DFT results

revPBE gives TmNi2B2C (space group I4/mmm) a volume of the unit cell of 130.4 Å³, a number of atoms in the cell of 12 and a volume per atom of 10.87 Å³. r2SCAN+SOC gives TiHfCN (space group Pmm2) a volume of the unit cell (Z = 1) of 45.44 Å³ and a volume per atom of 11.36 Å³. DFT-PBE predicts that MgGa2Se4 (space group I-4) has a volume of the unit cell (14 atoms) of 369.9 Å³ and a volume per atom of 26.42 Å³. r2SCAN+rVV10 gives CsHgBr (space group Fmmm) a volume of the unit cell of 1014 Å³ and a number of atoms in the cell of 24. DFT (LDA) predicts that rock-salt HfC has a volume of the unit cell (Z = 4) of 95.98 Å³. r2SCAN+rVV10 predicts that HfBi4 (space group P4/mcc) has a volume of the unit cell of 303.0 Å³ and a number of atoms in the cell of 10. r2SCAN+U predicts that Cu3Co3Te2O12 (space group I213) has a volume of the unit cell of 881.6 Å³ and a number of atoms in the cell of 80. DFT-HSE06 predicts that Ba3WO6 (space group Fm-3m) has a volume of the unit cell of 689.2 Å³ and a number of atoms in the cell of 40. DFT-r2SCAN predicts that La2Rh5P2 (space group P4/mmm) has a volume of the unit cell of 158.0 Å³ and a number of atoms in the cell of 9. DFT-r2SCAN predicts that PtCu (space group P-6m2) has a volume of the unit cell (2 atoms) of 27.32 Å³ and a volume per atom of 13.66 Å³. DFT-PBEsol gives Sn2CO6 (space group C222) a volume of the unit cell of 295.0 Å³ and a number of formula units Z of 2. r2SCAN+rVV10 gives Bi2TeS2 (space group Pnma) a volume of the unit cell of 566.2 Å³ and a number of formula units Z of 4. DFT-r2SCAN gives K2Na(O2)2 (space group Ibam) a volume of the unit cell of 420.6 Å³ and a number of atoms in the cell of 28. DFT-PBEsol predicts that Mo2NbCN2 (space group P3m1) has a volume of the unit cell (Z = 1) of 61.62 Å³. revPBE predicts that CsTi3Bi5 (space group P6/mmm) has a volume of the unit cell (Z = 1) of 309.4 Å³. r2SCAN+U gives V5O12 (space group C2) a volume of the unit cell of 473.6 Å³ and a number of atoms in the cell of 34. MACE-MPA-0 (machine-learned potential) gives Ta3Ti3Ir2 (space group R32) a volume of the unit cell (hexagonal axes) of 391.7 Å³ and a number of atoms in the cell of 24. DFT-PBEsol predicts that RuCu (space group Cmmm) has a volume of the unit cell (Z = 2) of 51.16 Å³. r2SCANh predicts that Ga2BAs3O12 (space group P6_3/m) has a volume of the unit cell of 432.4 Å³ and a number of atoms in the cell of 36. DFT-PBEsol gives LiAlTe2 (space group I-42d) a volume of the unit cell (Z = 4) of 472.6 Å³. r2SCAN+D3(BJ) predicts that GaGeS3 (space group P-31m) has a volume of the unit cell of 204.8 Å³ and a number of formula units Z of 2. PET-OMat-S (machine-learned potential) predicts that BiWN3 (space group R3c) has a volume of the unit cell (hexagonal axes) of 400.8 Å³, a number of formula units Z of 6 and a volume per atom of 13.36 Å³. DFT-r2SCAN predicts that Sc5SeS5 (space group C2/m) has a volume of the unit cell of 431.9 Å³, a number of formula units Z of 2 and a volume per atom of 19.63 Å³. r2SCAN+D3(BJ) predicts that In3P2 (space group R-3m) has a volume of the unit cell (hexagonal axes, 15 atoms) of 329.9 Å³ and a volume per atom of 21.99 Å³.